Calculations on Cu4In3AlSe8 (space group P1) with r2SCAN meta-GGA yield a phonon free energy at 50 K of 26 meV atom⁻¹, a phonon free energy at 100 K of 21 meV atom⁻¹, a phonon free energy at 200 K of -2 meV atom⁻¹, a phonon free energy at 298 K of -37 meV atom⁻¹, a phonon free energy at 600 K of -185 meV atom⁻¹ and a phonon free energy at 1000 K of -442 meV atom⁻¹.
Calculations on Cs$_2$MgH$_4$ (space group #139) with r2SCAN meta-GGA yield a phonon free energy at 50 K of 90 meV atom⁻¹, a phonon free energy at 100 K of 86 meV atom⁻¹, a phonon free energy at 200 K of 73 meV atom⁻¹, a phonon free energy at 298 K of 53 meV atom⁻¹, a phonon free energy at 600 K of -37 meV atom⁻¹ and a phonon free energy at 1000 K of -208 meV atom⁻¹.
With r2SCAN+U, we obtain for SnVO$_2$ (space group #12) a phonon free energy at 50 K of 55 meV atom⁻¹, a phonon free energy at 100 K of 52 meV atom⁻¹, a phonon free energy at 200 K of 40 meV atom⁻¹, a phonon free energy at 298 K of 20 meV atom⁻¹, a phonon free energy at 600 K of -79 meV atom⁻¹ and a phonon free energy at 1000 K of -268 meV atom⁻¹.
With r2SCAN+rVV10, we obtain for GaSbO$_3$ (space group #148) a phonon free energy at 50 K of 66 meV atom⁻¹, a phonon free energy at 100 K of 64 meV atom⁻¹, a phonon free energy at 200 K of 55 meV atom⁻¹, a phonon free energy at 298 K of 38 meV atom⁻¹, a phonon free energy at 600 K of -50 meV atom⁻¹ and a phonon free energy at 1000 K of -221 meV atom⁻¹.
Calculations on zircon-type DyAsO$_4$ with r2SCAN meta-GGA yield a phonon free energy at 50 K of 72 meV atom⁻¹, a phonon free energy at 100 K of 71 meV atom⁻¹, a phonon free energy at 200 K of 61 meV atom⁻¹, a phonon free energy at 298 K of 45 meV atom⁻¹, a phonon free energy at 600 K of -42 meV atom⁻¹ and a phonon free energy at 1000 K of -210 meV atom⁻¹.
Calculations on La(SeO$_3$)F (space group #2) with r2SCAN meta-GGA yield a phonon free energy at 50 K of 55 meV atom⁻¹, a phonon free energy at 100 K of 51 meV atom⁻¹, a phonon free energy at 200 K of 35 meV atom⁻¹, a phonon free energy at 298 K of 10 meV atom⁻¹, a phonon free energy at 600 K of -103 meV atom⁻¹ and a phonon free energy at 1000 K of -309 meV atom⁻¹.
With r2SCAN meta-GGA, we obtain for Fe2Co (space group Cmmm) a phonon free energy at 50 K of 43 meV atom⁻¹, a phonon free energy at 100 K of 42 meV atom⁻¹, a phonon free energy at 200 K of 31 meV atom⁻¹, a phonon free energy at 298 K of 10 meV atom⁻¹, a phonon free energy at 600 K of -94 meV atom⁻¹ and a phonon free energy at 1000 K of -291 meV atom⁻¹.
With r2SCAN+rVV10, we obtain for Mg$_2$TeS (space group #160) a phonon free energy at 50 K of 36 meV atom⁻¹, a phonon free energy at 100 K of 32 meV atom⁻¹, a phonon free energy at 200 K of 14 meV atom⁻¹, a phonon free energy at 298 K of -14 meV atom⁻¹, a phonon free energy at 600 K of -141 meV atom⁻¹ and a phonon free energy at 1000 K of -370 meV atom⁻¹.
With r2SCAN meta-GGA, we obtain for V5Ge3B (space group P63/mcm) a phonon free energy at 50 K of 50 meV atom⁻¹, a phonon free energy at 100 K of 49 meV atom⁻¹, a phonon free energy at 200 K of 38 meV atom⁻¹, a phonon free energy at 298 K of 19 meV atom⁻¹, a phonon free energy at 600 K of -80 meV atom⁻¹ and a phonon free energy at 1000 K of -269 meV atom⁻¹.
Calculations on olivine-type NaSmGeO$_4$ with r2SCAN meta-GGA yield a phonon free energy at 50 K of 62 meV atom⁻¹, a phonon free energy at 100 K of 61 meV atom⁻¹, a phonon free energy at 200 K of 50 meV atom⁻¹, a phonon free energy at 298 K of 31 meV atom⁻¹, a phonon free energy at 600 K of -63 meV atom⁻¹ and a phonon free energy at 1000 K of -243 meV atom⁻¹.
With r2SCAN+U, we obtain for MnZnMgO4 (space group Imma, No. 74) a phonon free energy at 50 K of 75 meV atom⁻¹, a phonon free energy at 100 K of 74 meV atom⁻¹, a phonon free energy at 200 K of 68 meV atom⁻¹, a phonon free energy at 298 K of 56 meV atom⁻¹, a phonon free energy at 600 K of -16 meV atom⁻¹ and a phonon free energy at 1000 K of -166 meV atom⁻¹.
Calculations on perovskite LaRhO$_3$ with r2SCAN meta-GGA yield a phonon free energy at 50 K of 59 meV atom⁻¹, a phonon free energy at 100 K of 57 meV atom⁻¹, a phonon free energy at 200 K of 47 meV atom⁻¹, a phonon free energy at 298 K of 28 meV atom⁻¹, a phonon free energy at 600 K of -65 meV atom⁻¹ and a phonon free energy at 1000 K of -246 meV atom⁻¹.
Calculations on Ba$_3$Mo$_2$O$_8$ (space group #5) with r2SCAN+U yield a phonon free energy at 50 K of 52 meV atom⁻¹, a phonon free energy at 100 K of 49 meV atom⁻¹, a phonon free energy at 200 K of 32 meV atom⁻¹, a phonon free energy at 298 K of 6 meV atom⁻¹, a phonon free energy at 600 K of -112 meV atom⁻¹ and a phonon free energy at 1000 K of -324 meV atom⁻¹.